First-principles data

## TlBiTeSe [R3m]
HSE06 hybrid DFT results
calculated smallest direct band-gap energy E$_g$,dir: 0.65 eV
bandgap calculated with spin–orbit coupling (SOC): 0.13 eV
calculated minimum direct band gap with spin-orbit coupling: 0.13 eV

## K$_2$WCl$_2$F$_4$ [C2/m, #12]
r2SCAN+U results
effective mass of holes in the b direction: 12 mₑ
c-axis hole effective mass: 25 mₑ

## AlRhO$_2$ [R-3m, #166]
r2SCAN meta-GGA results
molecular-field ordering temperature: 120 K
Weiss constant θ: 120 K
bandwidth of the spin-wave dispersion: 269 meV

## 1L-YOI/1L-MoSTe
r2SCAN+rVV10 results
E$_{bind}$: 13.5 meV/Å^2
d$_{int}$: 3.95 angstrom
interface dipole potential step: -0.0568 eV